Computed values

At the r²SCAN level, ZrNiGe in P-62m, no. 189 shows a net magnetic moment per f.u. of 0.00 Bohr magnetons. According to r2SCAN+U, Li₃UF₆ in P4/nmm, no. 129 has a net magnetic moment per f.u. of 0.00 Bohr magnetons. According to r2SCAN+rVV10, Yb4Sb2O in I4/mmm has a net magnetic moment per f.u. of 0.00 Bohr magnetons. At the r2SCAN+U level, Mn3Al2Si3O12 in Ia-3d shows a net magnetic moment per f.u. of 0.00 Bohr magnetons. According to HISS, TlFeBr₄ in Pnna, no. 52 (remark: not the ground state) has a net magnetic moment per f.u. of 5.00 Bohr magnetons. According to r²SCAN, Y₂Ni₂Ir₂P₃ in I-4m2, no. 119 has a net magnetic moment per f.u. of 0.00 Bohr magnetons. According to r²SCAN, Rb₂PbTa₂O₇ in Fmm2, no. 42 has a net magnetic moment per f.u. of 0.00 Bohr magnetons. At the r²SCAN level, Tl₄CdO₃ in P3m1, no. 156 shows a net magnetic moment per f.u. of 0.00 Bohr magnetons. At the r2SCAN+rVV10 level, Cu2RuS3 in Pca21 shows a net magnetic moment per f.u. of 0.00 Bohr magnetons. At the r²SCAN level, kagome iron monostannide in P6/mmm, no. 191 shows a net magnetic moment per f.u. of 2.39 Bohr magnetons. According to r2SCAN+U, spinel mercury chromite has a net magnetic moment per f.u. of 6.00 Bohr magnetons. According to r²SCAN, Hf2AsN in P63/mmc has a net magnetic moment per f.u. of 0.00 Bohr magnetons. According to r²SCAN, NaSr₂Ca₂ in P6₃/mmc, no. 194 (remark: the magnetic order is undecided) has a net magnetic moment per f.u. of 0.29 Bohr magnetons. At the r2SCAN+rVV10 level, Sr₂CrO₂Cl₂ in I4/mmm, no. 139 (remark: not the ground state) shows a net magnetic moment per f.u. of 4.00 Bohr magnetons. According to r²SCAN, CsPd₁₄AgBS₂ in P3, no. 143 has a net magnetic moment per f.u. of 0.00 Bohr magnetons. According to optB88-vdW+U, DyInSe2 in R-3m (remark: another spin order may be lower) has a net magnetic moment per f.u. of 4.64 Bohr magnetons. According to r2SCAN+rVV10, CdZnInSbTe₂ in Pmn2₁, no. 31 has a net magnetic moment per f.u. of 0.00 Bohr magnetons. At the optB86b-vdW level, tin(II) chloride in Amm2, no. 38 shows a net magnetic moment per f.u. of 0.00 Bohr magnetons. At the GGA-PBE level, NaSn2IrS6 in C2/m shows a net magnetic moment per f.u. of 0.00 Bohr magnetons. According to r2SCAN+rVV10, TiSi₆(BH₄)₄F₂₄ in I222, no. 23 has a net magnetic moment per f.u. of 0.00 Bohr magnetons. According to r2SCAN+rVV10, AgGaNb₂S₅ in P31m, no. 157 has a net magnetic moment per f.u. of 0.00 Bohr magnetons. According to r2SCAN+rVV10, Ba₂Ir₉Al₉ in Amm2, no. 38 has a net magnetic moment per f.u. of 0.00 Bohr magnetons. According to r²SCAN, ScGa₃N₄ in P3m1, no. 156 has a net magnetic moment per f.u. of 0.00 Bohr magnetons. At the r²SCAN level, MgSi(OH)₆ in P1, no. 1 shows a net magnetic moment per f.u. of 0.00 Bohr magnetons. According to optB86b-vdW, CdSb₄Te₇ in P-3m1, no. 164 has a net magnetic moment per f.u. of 0.00 Bohr magnetons. According to r²SCAN, Ti₆IrGa in Pm-3, no. 200 has a net magnetic moment per f.u. of 3.69 Bohr magnetons. At the r²SCAN level, Cu₂CdSn₃S₈ in R-3m, no. 166 shows a net magnetic moment per f.u. of 0.00 Bohr magnetons. According to mTASK, ZrMn₂O₆ in P-31m, no. 162 (remark: not the ground state) has a net magnetic moment per f.u. of 6.00 Bohr magnetons. At the r²SCAN level, CsAgI3 in I4/mmm shows a net magnetic moment per f.u. of 0.00 Bohr magnetons. According to r²SCAN, SrCo₃As₂ in P-1, no. 2 has a net magnetic moment per f.u. of 0.00 Bohr magnetons. At the r2SCAN+U level, mercury(II) metavanadate in C2/m, no. 12 shows a net magnetic moment per f.u. of 0.00 Bohr magnetons. According to r²SCAN, CaZn₂F₆ in C2/m, no. 12 has a net magnetic moment per f.u. of 0.00 Bohr magnetons.